First-principles data

an Al2Te3(010) slab in Cc, no. 9 (12.7 Å thick) was studied in PBEsol, where its VBM depth below vacuum equals 5.12 eV.

The (001) surface of SrFeP2O7 in P21/c (ending in O over Sr, from the bulk band edges) was studied in r2SCAN+U, where its VBM depth below vacuum equals 5.48 eV.

a MoSe2(0001) slab in P-6m2, no. 187 (terminated by Se over Mo, from the bulk band edges) was studied in r2SCAN+rVV10, where its VBM depth below vacuum equals 5.43 eV.

a RbCuTe3(010) slab in P-1, no. 2 was studied in r2SCAN+rVV10, where its VBM depth below vacuum equals 4.08 eV.